First-principles data

Pd7GaTe2 in I4/mmm, No. 139 by r2SCAN → convex hull distance ΔE_hull 47 meV per atom, cohesive energy Ec 3.97 eV/atom, density of states at the Fermi level 0.46 per eV per atom, Sommerfeld parameter γ from the bare DOS at EF 10.8 mJ/(mol K²), density ρ 10.03 g/cm3, SOC-corrected formation energy -0.354 eV/atom
VMnRh4Ga2 in P4/mmm by r2SCAN → convex hull distance ΔE_hull 0.0 meV per atom, cohesive energy Ec 5.08 eV/atom, density of states at the Fermi level 0.36 per eV per atom, Sommerfeld parameter γ from the bare DOS at EF 6.80 mJ/(mol K²), density ρ 9.97 g/cm3
MgW4O12 in P-42m, No. 111 by r²SCAN+U → convex hull distance ΔE_hull 113 meV per atom, density of states at the Fermi level 0.13 per eV per atom, Sommerfeld parameter γ from the bare DOS at EF 5.1 mJ/(mol K²), density ρ 7.40 g/cm3, Fermi-level DOS including spin-orbit effects 0.13 per eV per atom
BaCaAg17 in R3m by r2SCAN → convex hull distance ΔE_hull 13 meV per atom, cohesive energy Ec 2.88 eV/atom, density of states at the Fermi level 0.25 per eV per atom, Sommerfeld parameter γ from the bare DOS at EF 11.2 mJ/(mol K²), density ρ 8.76 g/cm3
BaMg2InGa in I4mm, No. 107 by r2SCAN → convex hull distance ΔE_hull 3 meV per atom, cohesive energy Ec 2.54 eV/atom, density of states at the Fermi level 0.42 per eV per atom, Sommerfeld parameter γ from the bare DOS at EF 5.00 mJ/(mol K²), density ρ 4.42 g/cm3
Ti4Nb3Pt2 in P-3m1, No. 164 by r2SCAN → convex hull distance ΔE_hull 49 meV per atom, cohesive energy Ec 6.02 eV/atom, density of states at the Fermi level 0.54 per eV per atom, Sommerfeld parameter γ from the bare DOS at EF 11.52 mJ/(mol K²), density ρ 9.81 g/cm3, SOC-corrected formation energy -0.537 eV/atom
Ti4GaSiC2 in P-6m2, No. 187 by r2SCAN → convex hull distance ΔE_hull 35 meV per atom, cohesive energy Ec 6.04 eV/atom, density of states at the Fermi level 0.33 per eV per atom, Sommerfeld parameter γ from the bare DOS at EF 6.24 mJ/(mol K²), density ρ 4.92 g/cm3
Pt8Zn2Al in C2/m, No. 12 by r2SCAN → convex hull distance ΔE_hull 68 meV per atom, cohesive energy Ec 5.18 eV/atom, density of states at the Fermi level 0.73 per eV per atom, Sommerfeld parameter γ from the bare DOS at EF 18.8 mJ/(mol K²), density ρ 17.52 g/cm3, SOC-corrected formation energy -0.434 eV/atom
MnCoRhSi in F-43m, No. 216 by r2SCAN → convex hull distance ΔE_hull 21 meV per atom, cohesive energy Ec 5.11 eV/atom, density of states at the Fermi level 0.23 per eV per atom, Sommerfeld parameter γ from the bare DOS at EF 2.16 mJ/(mol K²), density ρ 8.35 g/cm3
Mn5SiB2 in I4/mcm, No. 140 by r2SCAN → convex hull distance ΔE_hull 12 meV per atom, cohesive energy Ec 4.50 eV/atom, density of states at the Fermi level 0.52 per eV per atom, Sommerfeld parameter γ from the bare DOS at EF 9.84 mJ/(mol K²), density ρ 6.65 g/cm3
Hf4ZrTi3 in Pmm2, No. 25 by r2SCAN → convex hull distance ΔE_hull 49 meV per atom, cohesive energy Ec 5.62 eV/atom, density of states at the Fermi level 0.94 per eV per atom, Sommerfeld parameter γ from the bare DOS at EF 17.76 mJ/(mol K²), density ρ 9.58 g/cm3, SOC-corrected formation energy 0.028 eV/atom
CrRhPt2 in P4/mmm by r2SCAN → convex hull distance ΔE_hull 22 meV per atom, cohesive energy Ec 5.36 eV/atom, density of states at the Fermi level 1.14 per eV per atom, Sommerfeld parameter γ from the bare DOS at EF 10.72 mJ/(mol K²), density ρ 15.79 g/cm3, SOC-corrected formation energy -0.286 eV/atom
Mo3PtGaN in P213, No. 198 by r2SCAN → convex hull distance ΔE_hull 0.0 meV per atom, cohesive energy Ec 5.46 eV/atom, density of states at the Fermi level 0.57 per eV per atom, Sommerfeld parameter γ from the bare DOS at EF 8.10 mJ/(mol K²), density ρ 11.79 g/cm3, SOC-corrected formation energy -0.425 eV/atom
Ni2RhPd in P4/mmm by r2SCAN → convex hull distance ΔE_hull 29 meV per atom, cohesive energy Ec 4.69 eV/atom, density of states at the Fermi level 0.94 per eV per atom, Sommerfeld parameter γ from the bare DOS at EF 8.88 mJ/(mol K²), density ρ 10.71 g/cm3
Ba2FePtO6 in R-3m, No. 166 by r²SCAN+U → convex hull distance ΔE_hull 10 meV per atom, density of states at the Fermi level 0.33 per eV per atom, Sommerfeld parameter γ from the bare DOS at EF 7.7 mJ/(mol K²), density ρ 7.52 g/cm3, SOC-corrected formation energy -2.024 eV/atom
La4AsP2Te in P2/m, No. 10 by r²SCAN+rVV10 → convex hull distance ΔE_hull 15 meV per atom, cohesive energy Ec 5.57 eV/atom, density of states at the Fermi level 0.27 per eV per atom, Sommerfeld parameter γ from the bare DOS at EF 5.12 mJ/(mol K²), density ρ 5.77 g/cm3, SOC-corrected formation energy -1.869 eV/atom